{"formula": "Zr₂SnP", "sg": "R3m, No. 160", "xc": "r2SCAN", "interband ε2 (0.5 eV)": 37, "interband ε2 (0.75 eV)": 32, "interband ε2 (1 eV)": 24, "interband ε2 (1.25 eV)": 19, "interband ε2 (1.5 eV)": 19, "interband ε2 (2 eV)": 19}
{"formula": "Mg14GaSi", "sg": "P-6m2", "xc": "r2SCAN", "mean Bader basin volume (Mg) [Å³]": 11.8, "mean Bader basin volume (Ga) [Å³]": 44.5, "mean Bader basin volume (Si) [Å³]": 48.9}
{"formula": "SrAg₅In₇", "sg": "Imm2, No. 44", "xc": "r2SCAN", "width of hyperbolic range [eV]": 0.00, "mean interband ε2 from 800 to 2500 nm": 70}
{"formula": "Ti2C", "sg": "Fd-3m", "xc": "r2SCAN", "electron phonon coupling lambda": 0.18, "three lowest branches share of lambda [%]": 18, "superconducting temperature [K]": 0.00, "superconducting temperature anisotropic [K]": 0.00, "Sommerfeld coefficient with phonon enhancement [mJ/(K² mol of formula units)]": 3.2, "states of both spins at Fermi level [per eV per atom]": 0.39}
{"formula": "HfTiPdAu", "sg": "P4mm", "xc": "r2SCAN", "reflectance (450 nm) [%]": 50, "reflectance (550 nm) [%]": 49, "reflectance (633 nm) [%]": 54, "reflectance (650 nm) [%]": 54}
{"formula": "LaBiAl₂Mo₂O₁₂", "sg": "Pc, No. 7", "xc": "r2SCAN+U", "net moment [μB/atom]": 0.00}
{"formula": "Ba2Au6Ge", "sg": "P-3m1", "xc": "r2SCAN", "electrons per atom (filled shells, Ge 4p)": 3.2, "band centre from the Fermi level (filled shells, Ge 4p) [eV]": -3.13}
{"formula": "RbAg₂PSe₄", "sg": "I-42m, No. 121", "xc": "r2SCAN+rVV10", "electrons per atom (filled shells, Rb 4p)": 6.0, "band centre from the valence band top (filled shells, Rb 4p) [eV]": -11.01, "electrons per atom (filled shells, Ag 4d)": 9.9, "band centre from the valence band top (filled shells, Ag 4d) [eV]": -3.90, "electrons per atom (filled shells, P 3p)": 2.9, "electrons per atom (filled shells, Se 4p)": 4.7}
{"formula": "CrCo₅", "sg": "Cmmm, No. 65", "xc": "AM05", "remark": "doubtful", "density of states within about 0.2 eV of the Fermi level [states/eV per atom]": 1.335, "spin polarisation near the Fermi level [%]": -37.52, "largest spin moment on one atom [μB]": 1.553}
{"formula": "B-terminated VB₂(0001) with a CuAu(101) overlayer", "xc": "r2SCAN+rVV10", "work of separation [J/m²]": 2.76, "work of adhesion (at most twice the metal's surface energy) [J/m²]": 2.76, "contact angle [degrees]": 16, "spacing [Å]": 2.00}
{"formula": "Ca2SnO2S2", "sg": "C2/m", "case": "holes", "xc": "r2SCAN + SOC", "Seebeck coefficient at 900 K (doping 1e+18 per cm³) [μV/K]": 804, "Seebeck coefficient at 900 K (doping 1e+19 per cm³) [μV/K]": 605, "Seebeck coefficient at 900 K (doping 1e+20 per cm³) [μV/K]": 408, "Seebeck coefficient at 900 K (doping 1e+21 per cm³) [μV/K]": 218}
{"formula": "Ga₂TeSeS", "sg": "Cc, No. 9", "xc": "r2SCAN+rVV10", "shear modulus [GPa]": 21.1, "Young's modulus [GPa]": 52.1, "Poisson ratio": 0.24, "density [g/cm³]": 4.77, "hydrostatic bulk modulus [GPa]": 32.2, "universal anisotropy index": 0.36}
{"formula": "RbPt₄O₈", "sg": "R-3m, No. 166", "xc": "r2SCAN", "resistivity times mean free path along worst axis [×10⁻¹⁶ Ω m²]": 602, "spin polarisation of current [%]": 100}
{"formula": "cesium gadolinium sulfate", "sg": "R32, No. 155", "xc": "HSE06", "theoretical least direct gap [eV]": 7.31}
{"formula": "Cs2CoVSe4", "sg": "Fddd", "xc": "r2SCAN+rVV10 shifted to the HSE06 gap", "refractive index at 589 nm (along a)": 2.72, "refractive index at 589 nm (along b)": 2.52, "refractive index at 589 nm (along c)": 2.52}
{"formula": "Hf3S3Se2Te", "sg": "R3", "case": "sheet, 1 layer", "xc": "rVV10", "cleavage energy [J/m2]": 0.36}
{"formula": "Ca₂Re₃O₁₂", "sg": "C2/c, No. 15", "xc": "r2SCAN", "volume [Å³/atom]": 14.2}
{"formula": "Al(100)/hexagonal ZnS(10-10) [4H polytype] interface, lattice match 4", "xc": "r2SCAN+rVV10", "shortest distance across [Å]": 2.31, "interface dipole [eV]": -0.547}
{"formula": "CuPtAsS₂", "sg": "Cmc2₁, No. 36", "xc": "HSE06 + SOC", "undoped conductivity over relaxation time (c, 300 K) [×10¹⁸ per Ω m s]": 0.00034, "undoped conductivity over relaxation time (c, 600 K) [×10¹⁸ per Ω m s]": 0.056, "undoped conductivity over relaxation time (c, 900 K) [×10¹⁸ per Ω m s]": 0.39}
{"formula": "Li₂GdTmF₈", "sg": "I-4, No. 82", "xc": "r2SCAN", "net moment without the 4f moments of Tm [μB per formula unit]": 7, "magnetisation without the 4f moments of Tm [T]": 0.57}
{"formula": "α2-trititanium aluminide", "xc": "r2SCAN", "mean Bader charge (Ti) [e]": 0.45, "mean Bader charge (Al) [e]": -1.36}
{"formula": "CaNi₂O₄", "sg": "P-1, No. 2", "xc": "HSE06", "sizes of the largest moments within atomic spheres (Ni) [μB]": 0.89, "sizes of the largest moments within atomic spheres (O) [μB]": 0.16}
{"formula": "Rb₃Ac₂BiS₆", "sg": "C2/m, No. 12", "xc": "r2SCAN+rVV10", "volume [Å³/atom]": 31.1}
{"formula": "Ru₂TaIn", "sg": "Fm-3m, No. 225", "xc": "r2SCAN", "bulk over shear modulus": 1.95, "longitudinal sound speed [km/s]": 5.58, "transverse sound speed [km/s]": 3.08, "mean sound speed [km/s]": 3.43, "Debye temperature [K]": 407, "minimum lattice thermal conductivity [W/(m K)]": 1.0}